Simulation summary

Task: estimate the SevenNet-l3i5 (machine-learned potential) result for Ru4 W1 [I4/m, #87].
Answer: unit cell volume (10 atoms) 144.0 Å³